Simulation summary

[r2SCAN+rVV10] Ge2 S10 Sn3 in P-3m1: unit cell volume = 326.4 Å³, number of formula units Z = 1